## rhombohedral GaPbS (R-3m, No. 166)
optB88-vdW results
conventional cell volume (hexagonal axes): 478.5 Å³
number of formula units Z: 6

## Sr7Pa4WF44 (P1)
r²SCAN results
volume of the conventional unit cell (Z = 1): 882.0 Å³

## PbMgS2 (I-42d)
GGA-PBEsol results
unit cell volume: 446.7 Å³
number of atoms in the cell: 16

## tetragonal Sr2Ag3In4Sn (P-4m2, No. 115)
r²SCAN results
conventional cell volume (10 atoms): 260.4 Å³
volume per atom: 26.04 Å³

## Hf2ZrN (Cmmm)
rMS-RPBEl results
conventional cell volume: 140.7 Å³
number of formula units Z: 2
volume per atom: 17.59 Å³

## hexagonal NaAlB4 (P6/mmm, No. 191)
r²SCAN results
unit cell volume: 58.56 Å³
number of atoms in the cell: 6

## tetragonal Hf2ZrMoN4 (P4mm, No. 99)
r²SCAN results
unit cell volume: 91.18 Å³
number of atoms in the cell: 8

## MgBe2N2 (P-3m1)
r2SCAN+rVV10 results
cell volume: 37.75 Å³
number of atoms in the cell: 5

## Ni3S4 (Fd-3m)
GGA-PBEsol results
volume of the conventional unit cell: 806.6 Å³
number of atoms in the cell: 56

## pyrochlore Lu2V2O7 (Fd-3m, No. 227)
r²SCAN results
unit cell volume (88 atoms): 969.8 Å³
volume per atom: 11.02 Å³

## tetragonal ordered Sr0.5Ca0.5TiO3 (I-42m, No. 121)
PET-OMat-S (machine-learned potential) results
unit cell volume (20 atoms): 237.3 Å³

## rhombohedral TlGaSeTe (R3m, No. 160)
RPBE+D3 results
unit cell volume (hexagonal axes, 12 atoms): 372.7 Å³